First-principles data

When tetragonal CuCo2Ta (I4/mmm) is calculated with r2SCAN with spin–orbit coupling, the orbital magnetic moment of cobalt with spins along c is 0.076 μB and the local orbital moment on Co for spin quantisation along the a axis is 0.058 μB.

When tetragonal Al2ZrSc (P4/mmm) is calculated with r2SCAN meta-GGA, the unscreened Drude plasma energy is 4.33 eV, the smallest principal value of unscreened ħω_p is 3.77 eV, the lowest volume plasmon energy Ep is 15.51 eV, the solar absorptivity of the opaque material is 45 %, the VLT (10 nm film) is 26 % and the spectral width of the hyperbolic regime is 0.00 eV.

We ran r2SCAN+rVV10 on NiV2Se4 (P-3m1) and found that its exfoliation energy (E_exf) is 24.2 meV/Å^2, its E_exfol/atom is 39 meV atom⁻¹, its single-layer ionisation potential is 5.64 eV and its χ (monolayer) is 5.47 eV.

We ran r2SCAN+rVV10 on a (021)-oriented monoclinic Al2In4ZnSiP8 surface (P2) and found that its surface energy γ is 0.98 J/m2.

We ran r2SCAN with HSE06 band edges on interstitial H in IrSbAs (P21/c) (in the growth that favours it most) and found that its E_form (EF at midgap) is 1.64 eV.

We ran r2SCAN+rVV10 on pyrochlore Nb2Hg2O7 and found that its net spin moment is 0.00 μB per atom.

We ran r2SCAN+rVV10 on monoclinic Bi5SnPt3 (P2/m) and found that its plasma energy is 4.00 eV, its rms Fermi velocity ⟨v_F²⟩^(1/2) is 7.12 ×10⁵ m/s, its resistivity–mean free path product (ρλ) is 23.3 ×10⁻¹⁶ Ω m², its minimum plasma frequency is 3.24 eV, its Drude plasma energy (maximum over directions) is 4.74 eV and its resistivity scaling figure of merit ρλ for the best axis is 16.6 ×10⁻¹⁶ Ω m².

When rhombohedral Ga7In6 (R-3m) is calculated with r2SCAN meta-GGA, the per-atom electron population of the occupied In(5s) states is 1.3, the band center ε_5s − EF of occupied In states is -4.25 eV, the per-atom electron population of the occupied In(5p) states is 1.6, the band center ε_5p − EF of occupied In states is -3.90 eV, the per-atom electron population of the occupied Ga(4s) states is 1.3 and the band center ε_4s − EF of occupied Ga states is -5.22 eV.

When triclinic Sn2AlTlF8 (P-1) is calculated with r2SCAN meta-GGA, the shortest Al–F bond length is 1.80 angstrom, the shortest Sn–F bond length is 2.17 angstrom and the shortest Tl–F bond length is 2.84 angstrom.

We ran r2SCAN meta-GGA on orthorhombic Zr4N3O (Cmmm) and found that its mean density of states in a window of roughly ±0.4 eV centred on EF is 0.332 states/eV per atom, its isotropic shear modulus μ (Hill approximation) is 128.4 GPa, its E_Hill is 326.6 GPa, its ν (Hill average) is 0.272, its polycrystalline longitudinal sound velocity is 7.517 km/s and its polycrystalline transverse sound velocity is 4.207 km/s.

When triclinic MoSe3 (P1) is calculated with r2SCAN+rVV10, the theoretical density is 6.11 g/cc, the formation energy with respect to competing phases is 24 meV atom⁻¹ and the cohesive energy Ec is 4.07 eV per atom.

We ran r2SCAN meta-GGA on monoclinic PuLi2GeSe4 (P2/m) and found that its net spin moment is 0.00 μB per atom.

When tetragonal Al4CuIr2Mo (P4mm) is calculated with LDA (VWN), the net spin moment is 0.00 μB per atom.

We ran r2SCAN+rVV10 on monoclinic SnZn2Ba2As4 (C2/m) and found that its electronic density of states N(EF) with SO coupling is 0.05 per eV per atom.

We ran r2SCAN+rVV10 on monoclinic Sn2UNa2S6 (C2/m) and found that its mean atomic volume is 24.7 Å³/atom.

We ran r2SCAN meta-GGA on tetragonal Ga5MoHf2 (I4/mmm) and found that its mean atomic volume is 16.6 Å³/atom.

When monoclinic Ce2BaK3O6 (C2/m) is calculated with HSE06 hybrid DFT, the size of the largest magnetic moment inside any cerium atomic sphere is 0.89 μB.

We ran SevenNet-0 (machine-learned potential) on trigonal TiLiCsF6 (P312) and found that its min. optical phonon freq. at Γ (imag. as negative) is 50.45 cm-1.

We ran mBJ on monoclinic SnGeSi4N8 (Pm) (+1% axial strain along [100] at fixed cross-section) and found that its conduction-band effective mass is 0.50 mₑ.

When tetragonal SnZn2S4 (P-42m) is calculated with r2SCAN meta-GGA, the splitting of the top two valence bands is 0.05 eV.

We ran r2SCAN+rVV10 with HSE06 band edges on tetragonal TiSb2(110) on top of chalcopyrite CuAlTe2(001) (remark: this method failed a lab check: a barrier's change between two metals on one substrate) and found that its n-type barrier height is 1.35 eV and its p-type barrier height is 0.77 eV.

When Ir(001) bonded to ReO3(110) is calculated with r2SCAN+rVV10, the equilibrium interface separation deq is 1.44 angstrom.

When monoclinic Zn2Pt2Zr (P21/m) is calculated with r2SCAN meta-GGA, the electronic density of states N(EF) with SO coupling is 0.34 per eV per atom and the cohesive energy per atom with spin-orbit coupling (SOC) is 4.54 eV per atom.

When monoclinic PdCa2K3O6 (C2/m) is calculated with r2SCAN meta-GGA, the ⟨q_Bader⟩(K) is 0.81 e, the ⟨q_Bader⟩(Ca) is 1.55 e, the ⟨q_Bader⟩(Pd) is 1.52 e and the ⟨q_Bader⟩(O) is -1.18 e.

When SnGe (F-43m) (at 1.5 GPa) is calculated with TM, the mean density of states in a window of roughly ±0.2 eV centred on EF is 0.017 states/eV per atom.

When CdI2-type ZrTe2 is calculated with r2SCAN+D4, the signed spin polarisation of the current (majority +, minority −) is 0.00 %, the Fermi velocity (RMS average) is 3.94 10⁵ m/s, the ħω_p,a is 1.72 eV, the ωp (E ∥ b) is 1.72 eV, the c-axis plasma frequency is 0.68 eV and the smallest unscreened plasma frequency for any polarisation direction is 0.68 eV.

When spinel Cu2GeO4 (I41/amd) is calculated with r2SCAN meta-GGA (remark: without LO-TO splitting), the highest-frequency Γ mode without LO–TO splitting is 783 cm-1.

We ran r2SCAN+U+rVV10 on trigonal MoNaKBr6 (P-31c) and found that its Curie point is 11 K, its mean-field estimate of the ordering temperature is 14 K, its θCW is 14 K, its spin-wave bandwidth is 4.8 meV, its spin-wave stiffness coefficient is 32 meV Å² and its exchange stiffness coefficient is 0.09 pJ/m.

We ran r2SCAN meta-GGA on Cs2Mo3O9(SeO3) (P63) and found that its ΔE_hull is 0.0 meV atom⁻¹, its cohesive energy Ec is 5.05 eV per atom and its theoretical density is 4.69 g/cc.

When hexagonal AlFe3Zr2 (P63/mmc) is calculated with r2SCAN meta-GGA, the net spin moment is 0.00 μB per atom.

We ran v2-sregTM on a neutral vacancy on the lanthanum sublattice (next to 6 Al, 2 Au and 3 La) in monoclinic Al3AuLa3 (C2/m) (supercell size: 42 atoms) and found that its mean density of states in a window of roughly ±0.4 eV centred on EF is 0.683 states/eV per atom.

Measurements on PtSi (Pnma) find a resistivity of 30 μΩ cm. Measurements on PtSi (phase not stated) find a resistivity of 28 μΩ cm (single crystal, high-purity bulk). When tetragonal PtSi (I4/mcm) is calculated with r2SCAN meta-GGA, the resistivity ρa at room temperature is 30 μΩ cm and the ρc(300 K) is 12 μΩ cm.